Calculated properties

DFT (r2SCAN) run on Y2Ga2AlAs5 [R3m] finished: cell volume (hexagonal axes) = 807.4 Å³, number of formula units Z = 3
PET-OMAD-S (machine-learned potential) run on ScBS3 [C2/m, no. 12] finished: cell volume V (20 atoms) = 318.7 Å³